DFT results

tetragonal Cu1 Ni2 Pb1 in I4/mmm by PBEsol → average volume per atom 14 A^3/atom
ε-TiH2 in I4/mmm by r2SCAN → ⟨q_Bader⟩(Ti) 1.49 e, ⟨q_Bader⟩(H) -0.74 e
orthorhombic C3H10Mn2N2Se2 in Cmc2_1 by r2SCAN+rVV10 → mean N on-site force constant 744 N/m, mean H on-site force constant 237 N/m, mean Mn on-site force constant 117 N/m, mean C on-site force constant 808 N/m, mean Se on-site force constant 106 N/m
orthorhombic Nb4 Pd1 in Fmmm by r2SCAN → density 9.184 g/cm3, average nearest-neighbor distance 2.772 angstrom, lattice parameter a 3.395 angstrom, unit-cell parameter b 4.430 angstrom, lattice parameter c 22.99 angstrom, mean distance d_avg of the 14 nearest atoms from the Pd site 2.958 angstrom